Computed values

* Mn6Fe3CoNi2 in Cm: DFT (PBEsol) unit-cell volume (24 atoms) 243.3 Å³
* RhCo in P-6m2: SevenNet-l3i5 (machine-learned potential) unit-cell volume (2 atoms) 25.11 Å³, volume per atom 12.55 Å³
* RbTlF3 in Fm-3m: r2SCAN meta-GGA unit-cell volume (Z = 8) 850.4 Å³
* Hf2InN in R-3m: MACE-MPA-0 (machine-learned potential) unit-cell volume (hexagonal axes) 201.2 Å³, number of atoms in the cell 12
* ZrTi2O in Cc: r2SCAN meta-GGA unit-cell volume (Z = 4) 241.3 Å³
* Ca2Cu2SiGe in P-6m2: SevenNet-0 (machine-learned potential) unit-cell volume 125.0 Å³, number of formula units Z 1
* ScCoSi in Fmmm: PET-OMat-S (machine-learned potential) unit-cell volume (Z = 8) 353.6 Å³
* full-Heusler TiPd2Sn: DFT-LDA unit-cell volume 253.8 Å³, number of atoms in the cell 16
* InAl2N3 in P61: r2SCAN meta-GGA unit-cell volume (36 atoms) 428.0 Å³, volume per atom 11.89 Å³
* Ca8Cd7As6Se6 in Pm: r2SCAN+rVV10 unit-cell volume 679.0 Å³, number of formula units Z 1
* Cu2Ga2TaSe5 in Cm: r2SCAN+rVV10 unit-cell volume (Z = 8) 1708 Å³
* Hf7SiC2N2 in Pmm2: MACE-MPA-0 (machine-learned potential) unit-cell volume 184.9 Å³, number of atoms in the cell 12